{"compound": "Hf4C3N", "space_group": "Pm-3m, cubic", "method": "DFT-r2SCAN", "magnetization M [Bohr magnetons per atom]": 0.00}
{"compound": "Y4CoAl", "space_group": "C2/c", "method": "DFT-r2SCAN", "magnetization M [Bohr magnetons per atom]": 0.00}
{"compound": "SrLa2Ir", "space_group": "R3m", "method": "DFT-r2SCAN", "magnetization M [Bohr magnetons per atom]": 0.00}
{"compound": "FePd2Cu", "system": "(100) slab, film thickness ca. 8 Å, Miller indices {110} in the underlying tetragonal lattice, Zn substitution at the outermost Cu positions", "method": "HISS", "remark": "doubtful: the cells may be in different spin or electronic states, so their differences needn't come from the stated change", "magnetization M [Bohr magnetons per atom]": 0.97}
{"compound": "Ra2OsO4", "space_group": "I4/mmm, tetragonal", "method": "DFT-r2SCAN", "magnetization M [Bohr magnetons per atom]": 0.00}
{"compound": "AuCr4Se8", "space_group": "F-43m, cubic", "method": "DFT-r2SCAN", "magnetization M [Bohr magnetons per atom]": 0.80}
{"compound": "Rh2VSn", "space_group": "I4/mmm, tetragonal", "method": "B3LYP", "remark": "in its own antiferromagnetic order", "magnetization M [Bohr magnetons per atom]": 0.00}
{"compound": "KMnCl3 (potassium manganese trichloride)", "space_group": "Pm-3m, cubic", "system": "(111) plane strained biaxially by -1%", "method": "DFT-HSE06", "magnetization M [Bohr magnetons per atom]": 0.00}
{"compound": "Na2ZrTeO6", "space_group": "P2_1/c, monoclinic", "method": "DFT-HSE06", "magnetization M [Bohr magnetons per atom]": 0.00}
{"compound": "Sr2Ag(PO4)2", "space_group": "C2/m", "method": "DFT-r2SCAN", "magnetization M [Bohr magnetons per atom]": 0.00}
{"compound": "Ni3Pd2", "space_group": "R-3m, rhombohedral", "method": "DFT-r2SCAN", "magnetization M [Bohr magnetons per atom]": 0.00}
{"compound": "Sr3GeS2", "space_group": "C2/m", "method": "r2SCAN+rVV10", "magnetization M [Bohr magnetons per atom]": 0.00}
{"compound": "GeO2 (germanium(IV) oxide)", "space_group": "Pbcn, orthorhombic", "method": "DFT-HSE06", "magnetization M [Bohr magnetons per atom]": 0.00}
{"compound": "Pd3Se2", "space_group": "R32, rhombohedral", "method": "r2SCAN+rVV10", "magnetization M [Bohr magnetons per atom]": 0.00}
{"compound": "Fr2LiCrCl6", "space_group": "P-3m1, trigonal", "method": "r2SCAN+U+rVV10", "magnetization M [Bohr magnetons per atom]": 0.00}
{"compound": "tetragonal perovskite monostrontium ruthenate", "space_group": "I4/mcm, tetragonal", "system": "uniaxial strain ε = -2% along [001]", "method": "AM05", "magnetization M [Bohr magnetons per atom]": 0.29, "experiment": "unstrained SrRuO3 (GdFeO3-type orthorhombic perovskite, Pnma): saturation moment per atom 0.32 μB (approximate)"}
{"compound": "Sc2V2AsP3O16", "space_group": "Cm, monoclinic", "method": "DFT-r2SCAN", "magnetization M [Bohr magnetons per atom]": 0.17}
{"compound": "Rh2SnSi", "space_group": "Pmmn, orthorhombic", "method": "DFT-r2SCAN", "magnetization M [Bohr magnetons per atom]": 0.00}
{"compound": "ZrO(C2O4)", "space_group": "Pnma", "method": "r2SCAN+rVV10", "magnetization M [Bohr magnetons per atom]": 0.00}
{"compound": "CrSbS3 (chromium antimony trisulfide)", "space_group": "P2_1/m, monoclinic", "method": "r2SCAN+rVV10", "magnetization M [Bohr magnetons per atom]": 0.60}
{"compound": "BaGa2UBr8", "space_group": "P2/m, monoclinic", "method": "r2SCAN+U", "magnetization M [Bohr magnetons per atom]": 0.17}
{"compound": "GdSc3O6", "space_group": "Pnma, orthorhombic", "method": "DFT-r2SCAN", "remark": "the magnetic order is undecided", "magnetization M [Bohr magnetons per atom]": 0.00}
{"compound": "Fe4CoRh3", "space_group": "P4/mmm", "method": "DFT-r2SCAN", "magnetization M [Bohr magnetons per atom]": 2.25}
{"compound": "NiPd5", "space_group": "Cmmm, orthorhombic", "method": "DFT-r2SCAN", "magnetization M [Bohr magnetons per atom]": 0.49}
{"compound": "RuCoCu2Al2", "space_group": "Fmm2", "method": "DFT-PBEsol", "magnetization M [Bohr magnetons per atom]": 0.25}
{"compound": "Ta2CrSi2C5", "space_group": "P3m1", "method": "SCAN+rVV10", "magnetization M [Bohr magnetons per atom]": 0.17}
{"compound": "MnPt", "space_group": "P4/mmm", "method": "BLYP", "remark": "in its own antiferromagnetic order", "magnetization M [Bohr magnetons per atom]": 0.00}
{"compound": "SrIr5Ge3", "space_group": "P4/nmm, tetragonal", "method": "DFT-r2SCAN", "magnetization M [Bohr magnetons per atom]": 0.00}
{"compound": "Mn2MoN3", "space_group": "P6_3/mmc, hexagonal", "method": "DFT-r2SCAN", "magnetization M [Bohr magnetons per atom]": 0.00}
{"compound": "Ti3N2", "space_group": "Immm", "method": "r2SCAN+rVV10", "magnetization M [Bohr magnetons per atom]": 0.00}
{"compound": "W2Si3As3Se4", "space_group": "P-6", "method": "r2SCAN+D4", "magnetization M [Bohr magnetons per atom]": 0.00}
{"compound": "Ga2AlCrO6", "space_group": "R3, rhombohedral", "method": "r2SCAN+U", "magnetization M [Bohr magnetons per atom]": 0.00}